Calculated properties

Crystal & Symmetry & Method & Conventional cell volume [Å³] & Number of formula units Z \\
\hline
GaAlP2 & P3m1 & PET-OMAD-S (machine-learned potential) & 81.21 & 1 \\